Calculated properties

ordered InAs0.2Sb0.8 (space group R3m, rhombohedral) was studied in PET-OMat-S (machine-learned potential), where its formation enthalpy equals -0.12 eV atom⁻¹.